Within r2SCAN+rVV10 with independent particles and HSE06's gap, at long wavelengths, chalcopyrite CuAlS2 (space group I-42d) is found to have a long-wave birefringence by independent particles of 0.017 and a long-wave refractive index by independent particles of 2.38. In the lab, it shows a refractive index of 2.4 (chalcopyrite).